compound; symmetry; theory; result
Ba4Au3Br; Cmmm; DFT (r2SCAN); "distance to the convex hull 14 meV atom⁻¹; atomisation energy per atom 3.53 eV atom⁻¹; electronic density of states at the Fermi level N(EF) 0.31 per eV per atom; bare electronic specific heat coefficient γ 5.84 mJ/(mol K²); density 6.70 g/cm³; ΔHf (incl. SOC) -1.056 eV atom⁻¹"
La6P3Se2S; C2/m; r2SCAN+rVV10; "distance to the convex hull 3 meV atom⁻¹; atomisation energy per atom 5.86 eV atom⁻¹; electronic density of states at the Fermi level N(EF) 0.40 per eV per atom; bare electronic specific heat coefficient γ 11.2 mJ/(mol K²); density 5.63 g/cm³"